{"formula": "Ba2MnSe5Th", "sg": "Cmc2_1, orthorhombic", "xc": "r2SCAN+rVV10", "E_above_hull [meV atom⁻¹]": 26, "atomization energy per atom [eV atom⁻¹]": 5.06, "ρ [g cm⁻³]": 5.88, "heat of formation with spin-orbit effects included [eV atom⁻¹]": -1.971}
{"formula": "OTi3", "sg": "P312, trigonal", "xc": "DFT (r2SCAN)", "mean force-constant self-term for Ti [N/m]": 186, "mean force-constant self-term for O [N/m]": 183}
{"formula": "Hf5NiSn3", "sg": "P6_3/mcm, hexagonal", "xc": "DFT (r2SCAN)", "shear modulus of elasticity [GPa]": 64.9, "E-modulus [GPa]": 166, "negative ratio of transverse to axial strain": 0.28, "ρ [g cm⁻³]": 11.9, "bulk modulus under hydrostatic loading [GPa]": 126, "universal anisotropy index A^U": 0.07}
{"formula": "Rb3Dy2YS6", "sg": "C2/m", "xc": "r2SCAN+rVV10", "Y-site V_zz [×10²¹ V/m²]": 2.17, "Y quadrupolar asymmetry parameter η_Q": 0.01}
{"formula": "Ni3Zr2", "sg": "Cmce, orthorhombic", "xc": "DFT (r2SCAN)", "ε_2^inter(3 eV)": 13, "ε_2^inter(5 eV)": 8.1}
{"formula": "B2BaBe2F2O6Zn", "sg": "P-3, trigonal", "xc": "GW (G0W0 from r2SCAN)", "theoretical direct band gap [eV]": 8.89, "quasi-particle pole strength at the valence band top": 0.81, "QP weight at the CBM": 0.86, "theoretical E_g^SOC [eV]": 8.58, "theoretical minimum direct band gap with spin-orbit coupling [eV]": 8.89}
{"formula": "amorphous SiO2/largely crystalline HfO2 stack with an P–Yb oxide layer (50% P, 50% Yb) at a total cation areal density of 3.6×10¹⁴ cm⁻²", "xc": "r2SCAN with HSE06's opening", "remark": "a learned potential made the glass; this method failed its lab check; 4f levels left out", "theoretical band gap of the slab [eV]": 4.908}
{"formula": "FeOTe", "sg": "Pmma", "xc": "r2SCAN+rVV10", "shear modulus of elasticity [GPa]": 51.3, "E-modulus [GPa]": 132, "negative ratio of transverse to axial strain": 0.28, "ρ [g cm⁻³]": 6.60, "bulk modulus under hydrostatic loading [GPa]": 84.8, "universal anisotropy index A^U": 2.8}
{"formula": "AlF8NaSn2", "sg": "P-1, triclinic", "xc": "DFT (r2SCAN)", "E_above_hull [meV atom⁻¹]": 52, "atomization energy per atom [eV atom⁻¹]": 4.48, "ρ [g cm⁻³]": 4.01, "heat of formation with spin-orbit effects included [eV atom⁻¹]": -2.955}
{"formula": "olivine-type Ca2S4Si", "case": "point defect Li_Ca, 4a position with (x, y, z) = (0, 0, 0)", "xc": "DD-RSH-CAM", "remark": "further charges may be stable", "trap level E_t − E_v (1+/1-) [eV]": 1.33, "trap depth E_c − E_t (1+/1-) [eV]": 3.95}
{"formula": "SiTaZr", "sg": "I4/mmm, tetragonal", "case": "shear strain of +3% between the [001] and [100] directions", "xc": "DFT (r2SCAN)", "lowest zone-center optical phonon frequency (negative if imaginary) [cm^-1]": 133.2}
{"formula": "La6Si2Zn", "sg": "Immm, orthorhombic", "xc": "DFT (r2SCAN)", "ρλ along the worst axis [×10⁻¹⁶ Ω m²]": 70.1}
{"formula": "MoIrZn", "sg": "P4mm", "xc": "MS1", "volume per atom [Å^3/atom]": 14.2}
{"formula": "AsNdOZn", "sg": "P4/nmm, tetragonal", "xc": "DFT (r2SCAN)", "B/G ratio": 1.92, "longitudinal speed of sound [km s⁻¹]": 4.44, "shear sound velocity [km s⁻¹]": 2.46, "Debye velocity [km s⁻¹]": 2.74, "Debye temperature θ_D [K]": 309, "κ_L,min [W m⁻¹ K⁻¹]": 0.75}
{"formula": "ZrIr2", "sg": "I41/amd", "xc": "DFT (r2SCAN)", "bulk modulus [GPa]": 250}
{"formula": "KLaNaO5Ta", "sg": "P4/nmm, tetragonal", "xc": "DFT (r2SCAN)", "static dielectric constant κ": 13.0}